DFT results

According to r²SCAN, La2PtAuGa4Al8 (space group I4/mmm) has a volume of the conventional unit cell (Z = 2) of 612.4 Å³.
According to HSE06, Sn$_{2}$MoO$_{6}$ (space group P2$_{1}$/c, monoclinic) has a volume of the conventional unit cell (Z = 2) of 212.8 Å³.
At the r2SCAN+U level, Ti$_{5}$Nb$_{2}$O$_{14}$ (space group Cmm2, orthorhombic) shows a volume of the conventional unit cell (Z = 4) of 922.3 Å³.
According to LDA, Ir$_{2}$CuPd (space group F222, orthorhombic) has a volume of the conventional unit cell of 210.6 Å³ and a number of formula units Z of 4.
At the r²SCAN level, LaPdIrGe$_{2}$ (space group I$\bar{4}$m2, tetragonal) shows a volume of the conventional unit cell (10 atoms) of 191.6 Å³.
At the PET-OMat-S (machine-learned potential) level, In$_{3}$AlN$_{4}$ (space group C2/m, monoclinic) shows a volume of the conventional unit cell of 383.3 Å³, a number of formula units Z of 4 and a volume per atom of 11.98 Å³.
At the PET-OMat-S (machine-learned potential) level, VIrSi (space group P$\bar{6}$2m, hexagonal) shows a volume of the conventional unit cell (Z = 3) of 126.0 Å³.
According to r²SCAN, Zr$_{6}$RuOs$_{2}$ (space group I4/mmm, tetragonal) has a volume of the conventional unit cell of 344.5 Å³ and a number of atoms in the cell of 18.
At the r²SCAN level, Ti$_{3}$PO (space group Cmcm, orthorhombic) shows a volume of the conventional unit cell of 251.4 Å³, a number of atoms in the cell of 20 and a volume per atom of 12.57 Å³.
According to r²SCAN, CaEu$_{3}$S$_{4}$ (space group Pm$\bar{3}$m, cubic) has a volume of the conventional unit cell of 198.6 Å³, a number of formula units Z of 1 and a volume per atom of 24.83 Å³.
At the SevenNet-l3i5 (machine-learned potential) level, Ag3SbO4 (space group P-43n) shows a volume of the conventional unit cell (Z = 2) of 255.7 Å³.
According to MACE-MPA-0 (machine-learned potential), RbCoGaF$_{6}$ (space group P$\bar{3}$1c, trigonal) has a volume of the conventional unit cell (Z = 2) of 311.8 Å³.
At the r2SCAN+D4 level, β-GaS (space group P63/mmc) shows a volume of the conventional unit cell (Z = 4) of 172.6 Å³.
According to PBEsol, TiCu$_{3}$ (space group Pmmn, orthorhombic) has a volume of the conventional unit cell (Z = 2) of 100.1 Å³ and a volume per atom of 12.51 Å³.
At the BLYP level, CoCu$_{2}$In$_{2}$ (space group P3m1, trigonal) shows a volume of the conventional unit cell of 89.88 Å³ and a number of formula units Z of 1.
According to HSE06, Pb$_{2}$Si$_{3}$Ge$_{5}$ (space group R3m, rhombohedral) has a volume of the conventional unit cell (hexagonal axes, 30 atoms) of 752.9 Å³.
According to r2SCAN+rVV10, SrSnBrF$_{3}$ (space group P4/nmm, tetragonal) has a volume of the conventional unit cell (Z = 2) of 242.5 Å³.
At the r²SCAN level, Cu$_{20}$Ge$_{3}$Si$_{3}$ (space group R3m, rhombohedral) shows a volume of the conventional unit cell (hexagonal axes) of 1891 Å³ and a number of formula units Z of 6.
At the AM05 level, Al$_{5}$P$_{4}$As (space group Cm, monoclinic) shows a volume of the conventional unit cell of 424.1 Å³ and a number of formula units Z of 2.
At the r²SCAN level, D019 lanthanum trialuminide shows a volume of the conventional unit cell of 179.2 Å³ and a number of formula units Z of 2.
At the HSEsol level, YTa$_{2}$O$_{5}$N (space group Pc, monoclinic) shows a volume of the conventional unit cell of 861.8 Å³, a number of formula units Z of 8 and a volume per atom of 11.97 Å³.
At the HSE06 level, rutile manganous fluoride shows a volume of the conventional unit cell (Z = 2) of 79.50 Å³.
At the r²SCAN level, Ce$_{2}$Co$_{3}$IrB$_{4}$C$_{2}$ (space group C222, orthorhombic) shows a volume of the conventional unit cell of 272.1 Å³ and a number of formula units Z of 2.
At the PBE level, Eu$_{2}$O$_{2}$I (space group I4/mmm, tetragonal) shows a volume of the conventional unit cell (10 atoms) of 233.3 Å³.
According to PBEsol, L12 Nb$_{3}$Si has a volume of the conventional unit cell (4 atoms) of 65.18 Å³.
At the r2SCAN+rVV10 level, YMnI (space group P$\bar{3}$m1, trigonal) shows a volume of the conventional unit cell of 169.7 Å³ and a number of formula units Z of 2.
According to r2SCAN+rVV10, K2PtCl6-type cesium hexachlorotechnetate(IV) has a volume of the conventional unit cell of 1049 Å³ and a number of formula units Z of 4.
At the PBEsol level, NiSiAs (space group F$\bar{4}$3m, cubic) shows a volume of the conventional unit cell of 178.6 Å³ and a number of formula units Z of 4.
At the r2SCAN+rVV10 level, MgMnIn$_{4}$Se$_{8}$ (space group R3m, rhombohedral) shows a volume of the conventional unit cell (hexagonal axes) of 1071 Å³ and a number of formula units Z of 3.
According to PBEsol, VSiCSn (space group Pmm2, orthorhombic) (remark: not the ground state; doubtful) has a volume of the conventional unit cell of 62.92 Å³ and a number of formula units Z of 1.
According to r²SCAN, YRe$_{4}$B$_{4}$ (space group P4$_{2}$/nmc, tetragonal) has a volume of the conventional unit cell of 218.3 Å³ and a number of atoms in the cell of 18.
At the r²SCAN level, Y$_{2}$MnRuO$_{6}$ (space group P2$_{1}$/c, monoclinic) shows a volume of the conventional unit cell (20 atoms) of 222.2 Å³.